Calculated properties

crystal, space group, case, theory, remark, result
intermetallic Ta4Ru3, P6/mmm, -, DFT-PBEsol, -, stiffness matrix element C33 454.3 GPa; stiffness matrix element C44 58.00 GPa; ν (Hill average) 0.349; longitudinal acoustic velocity (polycrystalline average) 4.986 km s⁻¹; polycrystalline shear wave velocity 2.401 km s⁻¹; elastic-constant Debye temperature T_D 318.7 K
BiTl2SbTe4, R-3m, -, the RPA on the bulk modulus (on r²SCAN's orbitals), -, RPA bulk modulus 33.8 GPa
alpha-KHF2, I4/mcm, CB electrons, r²SCAN with spin–orbit coupling, -, "Seebeck coefficient (1e+18 cm⁻³ doping, 900 K) -565 μV K⁻¹; Seebeck coefficient (1e+19 cm⁻³ doping, 900 K) -368 μV K⁻¹; Seebeck coefficient (1e+20 cm⁻³ doping, 900 K) -181 μV K⁻¹"
AgCs4Sb2Cl12, R-3m, -, r²SCAN+rVV10, -, number of 5p electrons per cesium atom in filled states 6.0; E_F-referenced center of mass of the occupied Cs 5p partial DOS -7.69 eV; number of 4d electrons per silver atom in filled states 9.7; E_F-referenced center of mass of the occupied Ag 4d partial DOS -3.25 eV; number of 5s electrons per antimony atom in filled states 1.8; E_F-referenced center of mass of the occupied Sb 5s partial DOS -8.20 eV
ScSe2 (scandium selenide), C2/m, CB electrons, HSE06 with spin–orbit coupling, -, "Seebeck coefficient (1e+18 cm⁻³ doping, 300 K) -554 μV K⁻¹; Seebeck coefficient (1e+19 cm⁻³ doping, 300 K) -357 μV K⁻¹; Seebeck coefficient (1e+20 cm⁻³ doping, 300 K) -172 μV K⁻¹; Seebeck coefficient (1e+21 cm⁻³ doping, 300 K) -39 μV K⁻¹"
LuAl, Pm-3m, +1.6% uniaxial strain along [001], DFT-r2SCAN, -, electronic DOS in a window of about ±0.2 eV centered on the Fermi energy 0.371 states/eV per atom; ⟨v_F⟩ 6.902 10⁵ m/s; total energy per atom referenced to zero strain 0.722 meV atom⁻¹; uniaxial stress (tension positive) 0.593 GPa
Ge3AsTe6, P2_1/m, -, r²SCAN+D4, -, interlayer slip barrier per unit area 12.32 meV/Å²; energy barrier for interlayer sliding at the more resistant gap if two exist 12.32 meV/Å²
BaCuInSi2, I-4m2, -, PET-OMat-S (machine-learned potential), without LO-TO splitting, ω_max(Γ) 356 cm-1